First-principles data

When Cu3SnTe4 (I-42m, No. 121) is calculated with PET-OMAD-S (machine-learned potential), the unit cell volume is 433.3 Å³ and the number of formula units Z is 2.
We ran WC on silicon dioxide (I41/amd, No. 141) and found that its unit cell volume is 104.6 Å³, its number of atoms in the cell is 12 and its volume per atom is 8.716 Å³.
When Ba3Si4Se (I4/mcm, No. 140) is calculated with DFT (r2SCAN), the cell volume (Z = 4) is 983.0 Å³.
We ran r²SCAN+U+rVV10 on Hg2In3TiCl6 (C2/m, No. 12) and found that its unit cell volume is 692.6 Å³ and its number of atoms in the cell is 24.
When Cs2SrPbBi2 (P-4m2, No. 115) is calculated with LAK, the cell volume (6 atoms) is 301.6 Å³.
When Y4Al2O (I4/mmm) is calculated with r²SCAN+rVV10, the unit cell volume (Z = 2) is 334.7 Å³.
When MgBi2O6 (P42/mnm) is calculated with N12, the cell volume V (Z = 2) is 227.9 Å³.
When Li2Cu2HfSe4 (Pban) is calculated with DFT-PBE, the cell volume V (18 atoms) is 408.6 Å³ and the volume per atom is 22.70 Å³.
When chalcopyrite zinc silicon arsenide is calculated with DFT (r2SCAN), the cell volume (Z = 4) is 343.4 Å³.
We ran DFT (r2SCAN) on CsMg4Bi3 (P4/mmm, No. 123) and found that its volume of the conventional unit cell (8 atoms) is 270.5 Å³.
When 1T-Nb2CS2 is calculated with r²SCAN+rVV10, the cell volume V (5 atoms) is 80.45 Å³.
When ZrIBr (P21/m) is calculated with r²SCAN+rVV10, the unit cell volume is 349.0 Å³, the number of formula units Z is 4 and the volume per atom is 29.08 Å³.